Computed values

Formula  Symmetry  Case  Theory  Remark  Result
Al$_2$CuMo  P4/mmm  neutral Mo antisite on the Cu site (MoCu), 32-atom cell  HISS  doubtful  net spin moment of the cell 5.727 μB
beta2-ThNa$_2$F$_6$  -  neutral F vacancy (VF) (12-fold site), 27-atom cell  r2SCAN+D3(BJ)  -  net spin moment of the cell 1 μB; largest spin moment on one atom 0.117 μB
V$_2$Sr$_3$O$_8$  R$\bar{3}$m  Na at the Sr position ($\mathrm{Na_{Sr}}$) (10-fold site), 1 in 6  MS0  -  net spin moment of the cell 1 μB; largest spin moment on one atom 0.186 μB
K3AlO3  C2/m  neutral K vacancy (site 2 of 3), 28-atom cell  r2SCAN+rVV10  -  net spin moment of the cell 1 μB; largest spin moment on one atom 0.175 μB
Mg7ReC12  Cm  far pair  DFT-PBEsol  doubtful  net spin moment of the cell 0.432 μB; largest spin moment on one atom 0.104 μB; interaction energy of the pair (negative for attraction) -2.128 eV
AlSc$_5$YN$_7$  Cm  neutral Sc vacancy (VSc) (site 3 of 5), 42-atom cell  AK13  doubtful: the moment doesn't fit the electron count, so bands are partly filled on this k-mesh  net spin moment of the cell 1.254 μB; largest spin moment on one atom 0.554 μB
RhLi$_2$K$_2$O$_4$  C2/m  Na at the Li position (NaLi), 25% Na  MS1  -  net spin moment of the cell 2 μB; largest spin moment on one atom 0.620 μB
In$_2$SeS  P$\bar{6}$m2  P at the Se position (PSe), 25% P  PBEsol+D3(BJ)  doubtful  net spin moment of the cell 0.013 μB; largest spin moment on one atom 0.010 μB
NbNi2  Fd-3m  Hf substituting for Nb, 1 in 8  DFT (r2SCAN)  doubtful  net spin moment of the cell 10.4 μB
K$_2$AsHF$_6$  P1  neutral F vacancy (VF) (site 5 of 6), 30-atom cell  DFT-PBEsol  -  net spin moment of the cell 1 μB; largest spin moment on one atom 0.216 μB
LiNbO3-type TiZnO$_3$  -  Re at the Ti position (ReTi), 1 in 8  r2SCAN+rVV10  -  net spin moment of the cell 3 μB
Zn$_4$P$_6$N$_{12}$S  I$\bar{4}$3m  Sn at the P position (SnP), 1 in 12  optB88-vdW  -  net spin moment of the cell 1 μB; largest spin moment on one atom 0.088 μB
Al$_3$In$_5$As$_8$  Pm  neutral As vacancy (VAs) (site 8 of 8), 32-atom cell  r2SCAN+D3(BJ)  doubtful: the moment doesn't fit the electron count, so bands are partly filled on this k-mesh  net spin moment of the cell 0.889 μB; largest spin moment on one atom 0.097 μB
NiPt$_4$Ti$_5$Ge$_5$  Cm  neutral Ti vacancy (VTi) (site 1 of 5), 45-atom cell  DFT (r2SCAN)  doubtful  net spin moment of the cell 1.983 μB
HgZn3S4  Pm  As substituting for S (site 5 of 8), 1 in 16  r2SCAN+rVV10  doubtful: the moment doesn't fit the electron count, so bands are partly filled on this k-mesh  net spin moment of the cell 0.555 μB; largest spin moment on one atom 0.145 μB
ZnFeY$_2$C  P4/mmm  neutral Y antisite on the Zn site (YZn), 30-atom cell  r2SCAN+rVV10  doubtful  net spin moment of the cell 1.767 μB